DFT results

cinnabar (HgS) in P3221 by r2SCAN+rVV10 => elastic compliance sum S11 + S12 at 0 K 25.0 1/TPa, compliance coefficient S13 (0 K) -8.49 1/TPa, compliance coefficient S33 (0 K) 25.1 1/TPa
calcite-type InBO3 by DFT (r2SCAN) => elastic compliance sum S11 + S12 at 0 K 3.01 1/TPa, compliance coefficient S13 (0 K) -1.77 1/TPa, compliance coefficient S33 (0 K) 7.21 1/TPa